PBEsol run on La₂Al₁₇ [R3̄m] finished: net moment = 0.00 μB/formula unit
r2SCAN+rVV10 run on InSbTe3 [R-3m] finished: net moment = 0.00 μB/formula unit
BEEF-vdW run on LiBiZrF₈ [I4̄] finished: net moment = 0.00 μB/formula unit
r2SCAN+rVV10 run on SrBiO₂Cl [P2₁/m] finished: net moment = 0.00 μB/formula unit